First-principles data

Ru1 Ta1 Te4 (space group Pmn21) by r2SCAN+rVV10 -> volume 26 Å³ per atom
Ag2 Cl6 K1 Mn1 (space group P1) by r2SCAN+U+rVV10 -> states at the Fermi level 0.19 per eV per atom
Ag1 Au6 Bi1 (space group P4/mmm) by DFT (r2SCAN) (remark: metallic, and in good metals electrons carry most of the heat) -> bulk over shear modulus 11.6, longitudinal sound speed 2.87 km/s, transverse sound speed 0.80 km/s, mean sound speed 0.91 km/s, Debye temperature 101 K, minimum lattice thermal conductivity 0.35 W/(m K)
Cs3 Dy1 Se6 Y2 (space group C2/m) by r2SCAN+rVV10 -> electron density of states mass 1.2 m_e, effective density of conduction states at 300 K 3.2e+19 per cm³, distance to the next conduction band 0.47 eV, hole mass 0.79 m_e, hole density of states mass 1.5 m_e, effective density of valence states at 300 K 4.5e+19 per cm³
LiMgRhF6 (space group P42nm) by r2SCAN with spin–orbit coupling -> valence spin splitting 0.00 meV, conduction spin splitting 0.00 meV
SrPa2Se5 (space group I4/mcm) by hybrid DFT (HSE06) -> theoretical least direct gap 0.71 eV
Cs1 Gd1 Mo2 O8 (space group P2/c) by r2SCAN and HSE06 -> static dielectric constant 10
Pt2Te4Cl (space group R-3m) by r2SCAN+rVV10 -> nearest neighbours (Pt–Te) 2.68 Å, nearest neighbours (Te–Cl) 3.19 Å
K2AgIn3Se6 (space group C2/c) by r2SCAN0 -> theoretical least direct gap 3.05 eV
a-Si-N-C (26 at.% N and 8 at.% C, balance Si, density 2.588 g/cm³) by r2SCAN+rVV10 (remark: a learned potential made the glass; this method failed its lab check; its conductivities tend to be low) -> Allen-Feldman thermal conductivity (100 K) 0.442 W/(m K), Allen-Feldman thermal conductivity (150 K) 0.636 W/(m K), Allen-Feldman thermal conductivity (200 K) 0.761 W/(m K), Allen-Feldman thermal conductivity (250 K) 0.841 W/(m K), Allen-Feldman thermal conductivity (400 K) 0.956 W/(m K), Allen-Feldman thermal conductivity (500 K) 0.989 W/(m K)
SrTb2Se4 (space group Pnma) by r2SCAN+rVV10 -> formation energy -2.3 eV per atom
Cs1 Cu2 F4 (space group I41/a) by hybrid DFT (HSE06) -> theoretical gap of one spin 3.87 eV